cubic Ni2AuGa (Fm-3m, cubic)
functional: LDA
unit-cell volume: 201.3 Å³
number of atoms in the cell: 16

cubic Rh2As (Fm-3m, cubic)
functional: r2SCAN
unit-cell volume (12 atoms): 184.3 Å³
volume per atom: 15.36 Å³

tetragonal Ti3NbRu3Co (P4mm, tetragonal)
functional: r2SCAN
unit-cell volume: 116.0 Å³
number of atoms in the cell: 8

cubic Ti6ZnSb (Pm-3, cubic)
functional: r2SCAN
unit-cell volume: 136.0 Å³
number of formula units Z: 1

RuWO4N (Pccn)
functional: r2SCAN+rVV10
unit-cell volume (Z = 8): 607.6 Å³

rhombohedral LiU2O6 (R3, rhombohedral)
functional: r2SCAN+U
unit-cell volume (hexagonal axes): 381.5 Å³
number of atoms in the cell: 27

TiCrC2 (P63/mmc)
functional: r2SCAN
unit-cell volume: 72.40 Å³
number of formula units Z: 2
volume per atom: 9.050 Å³

TiMoO2(PO4)2 (P4/n)
functional: r2SCAN
unit-cell volume: 330.1 Å³
number of atoms in the cell: 28